Crystal  Space group  Case  Theory  Remark  Result
CaCoRuO6  P312  -  r²SCAN+U  -  bulk-to-shear modulus ratio 2.31; compressional wave velocity 6.25 km s⁻¹; transverse acoustic velocity 3.27 km s⁻¹; Debye sound velocity vD 3.66 km s⁻¹; Debye temperature TD 478 K; amorphous limit of the lattice thermal conductivity 1.4 W/m·K
eulytite (Bi₄Si₃O₁₂)  -  T = 600 K  r2SCAN meta-GGA  -  wavenumber below which vibrational modes carry 50% of the heat current 32 cm⁻¹; wavenumber below which vibrational modes carry 90% of the heat current 139 cm⁻¹
Y₃Ir₃Zn  Cmcm  -  r2SCAN meta-GGA  -  elastic shear modulus 36 GPa; modulus of elasticity 99 GPa
GeSb₂  P3̄m1  -  r²SCAN+rVV10  -  average volume per atom 26 Å³/atom
SrMg₃₀TiO₃₂  P4/mmm  -  r²SCAN+U  -  Ti quadrupolar coupling constant CQ (absolute value) 34.8 MHz; highest pure quadrupole resonance frequency of titanium 7.45 MHz
ZrNbAs  I4/mmm  (001) plane strained biaxially by -1.6%  HSE06 hybrid DFT  -  average volume per atom 18 Å³/atom
NaNb0.25Sb0.75O3/K0.5Na0.5Nb0.5Sb0.5O3 on SrTiO3(001)  -  -  a dielectric-dependent hybrid + SOC  -  VBO (NaNb₀.₂₅Sb₀.₇₅O₃ − K₀.₅Na₀.₅Nb₀.₅Sb₀.₅O₃) -0.132 eV; computed bandgap of NaNb₀.₂₅Sb₀.₇₅O₃ 4.298 eV; computed bandgap of K₀.₅Na₀.₅Nb₀.₅Sb₀.₅O₃ 4.912 eV
In₄Sb₃P  Cm  -  r2SCAN meta-GGA  without LO-TO splitting  ω_max(Γ) 283 cm⁻¹